Computed values

When NbAuGaAl (space group Pmmm) is calculated with DFT (r2SCAN), the ρλ product along the least favorable axis is 22.1 ×10⁻¹⁶ Ω m².
We ran DFT (r2SCAN) on C2O2Cl4 (space group P21/c) and found that its Eg (r2SCAN, no SOC) is 5.15 eV.
We ran hybrid DFT (HSE06) on a disordered solid solution of Ba0.75Sr0.25MoO4 (space group #88) and found that its calculated Eg is 5.49 eV.
When Re5Ga (space group #65) (+3% (100) biaxial strain, out-of-plane dimension fixed) is calculated with DFT (r2SCAN), the D(E) averaged from about 0.2 eV below to about 0.2 eV above EF is 0.955 states/eV per atom, the strain energy is 51.55 meV/atom and the mean in-plane normal stress in the tension-positive convention is 17.23 GPa.